Calculated properties

compound; symmetry; case; theory; coefficient of the T-linear term in the electronic heat capacity [mJ/(mol K²)]
Sr2Cu3O5; Cmmm; -; PBEsol+DMFT; 10.69
In3CoBa; No. 221; -; PBEsol+DMFT; 6.580
ZnTiSc2; No. 123; -; PBEsol+DMFT; 10.844
V5Mn6Si; Cmmm; -; PBEsol+DMFT; 40.85
VS2; No. 64; free-standing 2D crystal, 1L nanosheet; PBEsol+DMFT; 11.598
GaCoMo; No. 107; (110) facet, 13.7 Å thin film; PBEsol+DMFT; 10.890
heazlewoodite-type Ni3Se2; -; -; PBEsol+DMFT; 8.510
FeSc6Se2; No. 189; (10-10) facet, 6.3 Å thin film; PBEsol+DMFT; 27.603
Pt3PdLa4Si4; No. 1; chemically ordered, Cm; PBEsol+DMFT; 20.21
NiFe3Ta2; No. 166; -; PBEsol+DMFT; 65.88
CoIr3Ru; No. 12; (100) facet, 9.7 Å thin film; PBEsol+DMFT; 28.120
GaTiMg2; No. 123; -; PBEsol+DMFT; 8.028